Calculations on hexagonal Sr5Al6 (P-6m2) with r2SCAN yield a calculated bandgap energy of 0.00 eV. Calculations on monoclinic ZnCd2C3N6 (C2/m) (+1% biaxial strain in the (010) plane) with HSE06 yield a calculated bandgap energy of 3.46 eV.